Calculated properties

| Crystal | Theory | d$_{min}$ (film–substrate) [Å] | Potential step due to the interface dipole [eV] |
|---|---|---|---|
| titanium nitride (100)/thulium nitride (100) | r2SCAN+rVV10 | 2.01 | 0.149 |